- Fe4 Sb12 Sr1 (space group Im-3): r2SCAN mean CLTE (1000 K) 14.2 ppm/K, mean CLTE (1300 K) 14.2 ppm/K
- Sc6MoO12 (space group R-3): r2SCAN mean CLTE (100 K) 2.8 ppm/K, mean CLTE (200 K) 6.1 ppm/K, mean CLTE (300 K) 7.8 ppm/K, mean CLTE (400 K) 8.6 ppm/K, mean CLTE (500 K) 9.1 ppm/K, mean CLTE (700 K) 9.5 ppm/K
- famatinite Cu3SbS4 (space group I-42m): r2SCAN mean CLTE (1000 K) 13.6 ppm/K, mean CLTE (1300 K) 13.9 ppm/K
- Mo2C (space group Pbcn): r2SCAN mean CLTE (1000 K) 6.5 ppm/K, mean CLTE (1300 K) 6.6 ppm/K
- Al16 Hf6 Pt7 (space group Fm-3m): r2SCAN mean CLTE (1000 K) 9.7 ppm/K, mean CLTE (1300 K) 9.7 ppm/K
- C3 Sc4 (space group I-43d): r2SCAN mean CLTE (100 K) 4.2 ppm/K, mean CLTE (200 K) 7.5 ppm/K, mean CLTE (300 K) 8.9 ppm/K, mean CLTE (400 K) 9.5 ppm/K, mean CLTE (500 K) 9.9 ppm/K, mean CLTE (700 K) 10.2 ppm/K
- beta-GaAlO3: r2SCAN mean CLTE (200 K) 3.0 ppm/K, mean CLTE (300 K) 4.6 ppm/K, mean CLTE (400 K) 5.6 ppm/K, mean CLTE (500 K) 6.1 ppm/K, mean CLTE (700 K) 6.7 ppm/K, mean CLTE (1000 K) 7.0 ppm/K
- La3YO6 (space group R-3): r2SCAN mean CLTE (100 K) 3.1 ppm/K, mean CLTE (200 K) 6.2 ppm/K, mean CLTE (300 K) 7.4 ppm/K, mean CLTE (400 K) 7.9 ppm/K, mean CLTE (500 K) 8.2 ppm/K, mean CLTE (700 K) 8.4 ppm/K
- C49-TiSi2: r2SCAN mean CLTE (100 K) 3.5 ppm/K, mean CLTE (200 K) 7.8 ppm/K, mean CLTE (300 K) 9.5 ppm/K, mean CLTE (400 K) 10.2 ppm/K, mean CLTE (500 K) 10.5 ppm/K, mean CLTE (700 K) 10.9 ppm/K; vs observed: TiSi2 (C49, Cmcm): linear thermal expansion coefficient 10.9 10⁻⁶/K (343 to 643 K, from film stress on Si and sapphire substrates, substrate curvature)
- Ni1 Si3 Y1 (space group Cmmm): r2SCAN mean CLTE (1000 K) 10.5 ppm/K, mean CLTE (1300 K) 10.6 ppm/K
- Al2 Y3 (space group P42/mnm): r2SCAN mean CLTE (100 K) 7.7 ppm/K, mean CLTE (200 K) 10.6 ppm/K, mean CLTE (300 K) 11.3 ppm/K, mean CLTE (400 K) 11.7 ppm/K, mean CLTE (500 K) 11.8 ppm/K, mean CLTE (700 K) 12.0 ppm/K
- diamond (C): r2SCAN mean CLTE (200 K) 0.3 ppm/K, mean CLTE (300 K) 1.1 ppm/K, mean CLTE (400 K) 1.9 ppm/K, mean CLTE (500 K) 2.7 ppm/K, mean CLTE (700 K) 3.6 ppm/K, mean CLTE (1000 K) 4.3 ppm/K; vs observed: linear thermal expansion coefficient 1 10⁻⁶/K (diamond, 300 K, type IIa)
- Cd2 Cu1 Ga1 Te4 (space group I-42m): r2SCAN+rVV10 mean CLTE (1000 K) 8.0 ppm/K, mean CLTE (1300 K) 8.1 ppm/K
- HfS2 (space group R-3m): r2SCAN+rVV10 mean CLTE (100 K) 6.3 ppm/K, mean CLTE (200 K) 8.8 ppm/K, mean CLTE (300 K) 9.6 ppm/K, mean CLTE (400 K) 10.0 ppm/K, mean CLTE (500 K) 10.1 ppm/K, mean CLTE (700 K) 10.3 ppm/K
- Ga1 O6 Sc3 (space group R-3): r2SCAN mean CLTE (1000 K) 8.8 ppm/K, mean CLTE (1300 K) 8.9 ppm/K